r2SCAN predicts that ZrMn2B2 [I4/mmm] (remark: another spin order may be lower) has a net moment of 3.58 μB/formula unit.

r²SCAN+U predicts that Na₂Ni₂PtO₆ [C2/m] has a total magnetic moment of 0.00 μB per formula unit.